Calculated properties

Mn4OsIr2Ga (I4/mmm), (112) surface
functional: DFT (r2SCAN)
surface energy σ: 2.29 J m-2

CrAt₃ (R3̄)
functional: r²SCAN+rVV10
heat of formation: -0.41 eV atom⁻¹

MgCaSrPAs (Cmc2₁), at p = 1.5 GPa
functional: hybrid DFT (HSE06)
minimum optical phonon frequency ω_min at the Γ point (imaginary modes negative): 83.60 cm⁻¹

Tm₂CaS₄ (Pnma), absolute temperature 300 K
functional: DFT (r2SCAN)
median speed of the phonons responsible for heat conduction along the easiest heat-flow direction: 1.7 km/s
median relaxation time τ of the heat carriers in the direction of maximum thermal conductivity: 9.2 ps

Si₃GeC₂ (Cmc2₁)
functional: GLLB-SC
computed electronic band gap: 1.98 eV

Bi₄Se₃S₃ (Pmc2₁), conduction-band electrons
functional: HSE06 with spin–orbit coupling
maximum S²σ/τ at room temperature: 6.3 ×10¹⁰ W/(m K² s)
maximum S²σ/τ at 600 K: 12 ×10¹⁰ W/(m K² s)
maximum S²σ/τ at 900 K: 17 ×10¹⁰ W/(m K² s)

PtRu₂Nb (P4/mmm)
functional: DFT (r2SCAN)
Drude plasma energy ħΩ_p: 6.07 eV
rms electron group velocity at EF: 5.54 ×10⁵ m/s
product of resistivity and mean free path: 8.10 ×10⁻¹⁶ Ω m²
minimum plasma energy ħω_p: 5.53 eV
largest principal plasma frequency: 6.33 eV
resistivity–mean free path product along the best axis: 7.56 ×10⁻¹⁶ Ω m²

Sr3Sc2In9 (Immm)
functional: DFT (r2SCAN)
density of states at the Fermi level: 0.46 per eV per atom

amorphous Si61Ca20La19 oxide
functional: r²SCAN+rVV10
remark: a learned potential made the glass
harmonic lattice specific heat CV at 500 K: 0.713 kJ/(kg K)
harmonic lattice specific heat CV at 600 K: 0.750 kJ/(kg K)

La₂Zr₂O₇ (lanthanum zirconate) (C2/m), oxygen self-interstitial
functional: r²SCAN with HSE06 band edges
remark: further charges may be stable
(0/2-) CTL above the VBM: 2.69 eV
(0/2-) CTL below the CBM: 2.95 eV

PbZn2SnN4 (Pmn21)
functional: hybrid DFT (HSE06)
total magnetic moment per atom: 0.00 μB per atom

Sr2ZnSbBi (Cmc21)
functional: DFT (PBEsol)
remark: doubtful: the gap is so narrow that the bands may be inverted
electron effective mass m*: 0.07 m_e

AuCeOS (Cmme), under +5.4% shear between [010] and [001]
functional: hybrid DFT (HSE06)
highest spin magnetic moment among all atomic sites: 0.948 μB

SbS₂₄I₃ (R3m)
functional: r²SCAN+rVV10
linear pressure coefficient of Eg: -148 meV/GPa
computed band gap volume deformation potential: 1.61 eV
computed V(∂Eg^dir/∂V): 1.74 eV
bulk modulus (K): 10.9 GPa

Pt₃Ge (Cmcm)
functional: DFT (r2SCAN)
interband ε2 at 3 eV: 14
interband ε2 at 5 eV: 7.9

BaCuSF (P4/nmm)
functional: rev-vdW-DF2
computed lowest direct bandgap: 1.63 eV
expt.: band gap 3.2 eV (298 K, bulk sample, undoped)

MnKRbO₄ (Pnma)
functional: r²SCAN+U
E_hull: 0.0 meV per atom
mass per unit volume: 3.35 g/cc

Sn3GeTe4 (R3m)
functional: r²SCAN+rVV10
ab-plane effective electron mass: 0.44 m_e
electron effective mass me* along the c direction: 0.29 m_e

cubic cobalt monogermanide
functional: r²SCAN, with independent particles
film k at 193 nm: 3.11
film n at 193 nm: 2.10
thickness for OD 3 at 193 nm: 33 nm

Ag3SiTe4 (Pmn21), (110) surface, 11.3 Å film
functional: HSE03
remark: doubtful: it includes the strain energy of another functional's geometry
surface energy σ: 0.14 J m-2

Y₃N₂ (R3̄m), neutral nitrogen self-interstitial, 35-atom simulation cell, N-rich chemical potentials
functional: hybrid DFT (HSE06)
remark: doubtful: it includes the strain energy of another functional's geometry
formation energy: -3.04 eV

GaCu₄La₂Ge₃ (P4̄m2)
functional: DFT (r2SCAN)
unscreened intraband plasma energy: 4.81 eV
minimum unscreened plasma energy over polarizations: 3.84 eV
position of the lowest plasmon resonance: 14.35 eV
fraction of incident sunlight absorbed by an opaque specimen: 43 %
luminous transmittance T_lum for a 10 nm thin film: 29 %
hyperbolic spectral bandwidth Δ(ħω): 0.00 eV

Ni₄GeSi₃ (P2₁/m), neutral nickel monovacancy, Ni-rich
functional: DFT (r2SCAN)
formation energy: 1.80 eV

Bi2NbO5F (Pca21)
functional: DFT (r2SCAN)
V/N: 13.6 Å³/atom

Nb₂TaN₃ (Amm2)
functional: DFT (PBEsol)
heat of formation: -1.33 eV atom⁻¹

BaCu2Se2 (Pnma), Se vacancy, site 4c at 0.34 0.25 0.46
functional: DD-RSH-CAM
remark: further charges may be stable
(2+/0) CTL above the VBM: 0.72 eV
(2+/0) CTL below the CBM: 1.38 eV
(0/-) CTL above the VBM: 1.78 eV
(0/-) CTL below the CBM: 0.32 eV

Ga₂Ni₃Sc (P6/mmm)
functional: DFT (r2SCAN)
partial DOS of Sc 3d states at EF per eV and Sc atom: 0.66
partial DOS of Ni 3d states at EF per eV and Ni atom: 0.42
partial DOS of Ga 4s states at EF per eV and Ga atom: 0.024
partial DOS of Ga 4p states at EF per eV and Ga atom: 0.27

ZnHg₂CdTe₄ (P4̄m2)
functional: evGW0@r²SCAN
computed maximum bandgap in the neighbourhood of the Fermi energy: 0.692 eV
computed E_gap (HOMO-LUMO): 0.692 eV

Co₂CaSi₂N (I4/mmm)
functional: DFT (r2SCAN)
minimum optical phonon frequency ω_min at the Γ point (imaginary modes negative): 152.9 cm⁻¹

AlLaTe₃ (C2/m)
functional: r²SCAN+rVV10
remark: without LO-TO splitting
highest Γ-point phonon frequency: 351 cm⁻¹

Mg₄Te₃S (Pmm2), p-type transport
functional: HSE06 with spin–orbit coupling
S (300 K, doping 1e+18 cm⁻³): 543 μV K⁻¹
S (300 K, doping 1e+19 cm⁻³): 344 μV K⁻¹
S (300 K, doping 1e+20 cm⁻³): 148 μV K⁻¹
S (300 K, doping 1e+21 cm⁻³): 20 μV K⁻¹

InSc₂Se (R3̄m)
functional: DFT (r2SCAN)
V/N: 22.4 Å³/atom